DFT results

ZrRh₃Ge₂ (P6₃/mmc)
functional: r2SCAN
average energy of a set of vacancies: 1.48 eV

Pt₄CoNi (P4/nmm)
functional: r2SCAN
magnetic moment: 0.75 μB per atom

Sn₂In₂STe₄ (P-3m1)
functional: rVV10
volume: 31.4 Å³ per atom

FeNbTe₅ (P2₁/m)
functional: r2SCAN+rVV10
d_NN(Fe–Te): 2.63 angstrom
first-neighbor distance r(Te–Te): 2.81 angstrom
d_NN(Nb–Te): 2.85 angstrom

C₁₈H₁₂Br₂S₄ (P2₁/c)
functional: r2SCAN+rVV10
distance to the convex hull: 194 meV per atom
cohesive energy: 4.99 eV per atom
theoretical density: 1.92 g cm⁻³

Tl₂GeTe₃O₁₂ (R-3m)
functional: r2SCAN
electron effective mass: 0.42 m0

Pd3In2Se2 (R-3m)
functional: r2SCAN
colour parameter L*: 72
a* (CIELAB colour): -4
CIELAB b*: 6
CIELAB chroma: 7

Ta4WRu (P4/mmm)
functional: MACE-MPA-0 (machine-learned potential)
single-crystal elastic constant C44: 90.00 GPa
Poisson's ratio ν_H in the Hill approximation: 0.354
longitudinal wave velocity of the polycrystalline aggregate: 4.999 km s⁻¹
aggregate shear-wave velocity V_S: 2.377 km s⁻¹
θ_D^el: 309.3 K

MnRu₂In₃ (P4/mmm)
functional: PET-OMat-S (machine-learned potential)
G_Hill: 51.53 GPa
Young's modulus (Voigt–Reuss–Hill average): 134.4 GPa
single-crystal elastic constant C11: 149.6 GPa
single-crystal elastic constant C12: 88.94 GPa
single-crystal elastic constant C13: 96.48 GPa
single-crystal elastic constant C33: 173.7 GPa

Sc₃CrO₆ (R-3)
functional: r2SCAN+U
shear modulus: 87.1 GPa
Young's modulus: 227 GPa
transverse contraction ratio: 0.30
theoretical density: 4.14 g cm⁻³
bulk modulus under hydrostatic loading: 191 GPa
elastic anisotropy (universal index): 0.22

VPdAu (Imm2)
functional: r2SCAN
energy above the lowest-energy combination of other phases: -13 meV per atom

ErVO₄ (I4₁/amd)
functional: SCAN
cell parameter a: 7.030 angstrom
unit-cell edge length c: 6.220 angstrom
measured: a = 7.1, c = 6.279 Å (zircon)

Co₆PtGe₄ (P3m1)
functional: BEEF-vdW
remark: doubtful: it includes the strain energy of another functional's geometry
formation energy from the elements: -0.03 eV per atom

Sc₅O₂ (C2/m), temperature: 1600
functional: PET-MAD
CTE anisotropy Δα (max − min over a, b and c) between 300 K and 1600 K, from MD using a universal MLIP: 1.6 10⁻⁶/K

BaSr₂Ga₂Ge₂ (Immm)
functional: r2SCAN
remark: metallic, and in good metals electrons carry most of the heat
κ_e (Wiedemann–Franz, 300 K): 8.0 W/m-K
B/G ratio: 1.31
longitudinal sound velocity v_L: 4.24 km s⁻¹
transverse elastic wave velocity v_t: 2.61 km s⁻¹
v_m: 2.88 km s⁻¹
Θ_D: 280 K
minimum lattice thermal conductivity: 0.56 W/m-K

Mg₃Si₂ (P4/mbm)
functional: r2SCAN
colour parameter L*: 77
a* (CIELAB colour): 0.00
CIELAB b*: -1
CIELAB chroma: 1

TaAlB (Cmcm)
functional: r2SCAN
r²SCAN adhesion energy per unit area on zinc (0001): 1.44 J/m²
r2SCAN interface energy with Zn(0001): 0.62 J/m²
r2SCAN wetting ratio with Zn(0001): 1.845

LiGaSeS (I212121), -1.5% biaxial strain in the (001) plane
functional: PBEsol
lowest Γ-point phonon frequency excluding acoustic modes (imaginary reported as negative): 81.28 1/cm
orientationally averaged electronic relative permittivity ε_r,∞: 5.595
long-wavelength index of refraction (isotropic average): 2.365

Zn₃MgO (Pm-3m)
functional: OFR2
formation energy from the elements: -0.08 eV per atom

W₂VSe₄Te₂ (P3m1)
functional: rev-vdW-DF2
volume: 22.6 Å³ per atom

ordered AlSb₀.₅P₀.₅ (R3m)
functional: r2SCAN
high-frequency dielectric constant ε_∞ (r2SCAN): 8.89

C₄H₁₂O₁₄P₂Zn (P-1)
functional: r2SCAN+rVV10
elastic tensor component C24: 2.0 GPa
elastic tensor component C25: -2.3 GPa
elastic tensor component C26: 1.0 GPa
elastic tensor component C34: -1.5 GPa
elastic tensor component C35: -12.7 GPa
elastic tensor component C36: -5.6 GPa

Rb₂SiF₆(110) surface (Fm-3m), top layer 2 F, then Rb₂SiF₂, from the bulk band edges
functional: HSE06
E_vac − E_CBM: 0.50 eV

Co₂TiIn (P4/mmm)
functional: PBEsol+DMFT at 600 K with a fixed double counting
smaller of the magnetic-ion shares of the valence and conduction band edge states in DMFT, taken as 0 when no gap exists or a wide band sets it: 0.00 %